compound & symmetry & theory & result \\
\hline
LiRhGa2 & Fm-3m & WC & unit cell volume (Z = 4) 218.6 Å³ \\
Ga$_{3}$AlLa$_{3}$ & Imm2 & PBEsol & unit cell volume 356.5 Å³; number of atoms in the cell 14; volume per atom 25.46 Å³ \\
LiHg2TlS4 & I-42m & PBEsol & unit cell volume (16 atoms) 389.1 Å³ \\
ScIn5O4 & P-3m1 & r2SCAN & unit cell volume (10 atoms) 177.6 Å³ \\